Simulation summary

## 1L SnSe2/Au(100)
r2SCAN+rVV10 with HSE06 band edges results
remark: this method failed a lab check: a barrier's change between two contacts, against spectra
n-type Schottky barrier height: 0.028 eV
p-type Schottky barrier height: 1.407 eV